Calculated properties

Task: estimate the SevenNet-l3i5 (machine-learned potential) result for RuS3Sr (Pm-3m).
Answer: lowest zone-center optical phonon frequency (negative if imaginary) -191.1 cm-1

Q: What does DFT-PBE give for In2GaAlO6 (R3)?
A: The lowest zone-center optical phonon frequency (negative if imaginary) is 131.0 cm-1.

Q: What does DFT (LDA) give for YSc2AlN4 (P2/m)?
A: The lowest zone-center optical phonon frequency (negative if imaginary) is -82.83 cm-1.

Q: What does DFT (LDA) give for AlB2-type MgB2 (P6/mmm) (at 20 GPa)?
A: The lowest zone-center optical phonon frequency (negative if imaginary) is 420.2 cm-1.

Task: estimate the PET-MAD-S 1.6 (machine-learned potential) result for MgRu (P-6m2).
Answer: lowest zone-center optical phonon frequency (negative if imaginary) 149.0 cm-1

Task: estimate the DFT-PBE result for fluorite-type Ga2Pt (Fm-3m).
Answer: lowest zone-center optical phonon frequency (negative if imaginary) 154.9 cm-1

Task: estimate the DFT-PBEsol result for RuTa2W (P4/mmm).
Answer: lowest zone-center optical phonon frequency (negative if imaginary) 100.7 cm-1, phonon resistivity ρph perpendicular to c at T = 300 K 12.36 μΩ cm, phonon-limited electrical resistivity ρc at 300 K 13.72 μΩ cm, electron-phonon coupling parameter 0.220 and average distance an electron travels between collisions at 300 K 16.94 nm

Q: What does DFT-PBEsol give for half-Heusler LiZnAs (F-43m) (at 16 GPa)?
A: The lowest zone-center optical phonon frequency (negative if imaginary) is 243.8 cm-1, the direction-averaged lattice contribution to the thermal conductivity at 300 K is 19.72 W m-1 K-1 and the average lattice thermal conductivity of the isotopically pure crystal at 300 K is 20.35 W m-1 K-1.